Computed values

compound	symmetry	theory	calculated minimum vertical gap between the valence and conduction bands [eV]
KNaPbBr4 (potassium sodium lead bromide)	Imma, No. 74	r2SCAN meta-GGA	3.69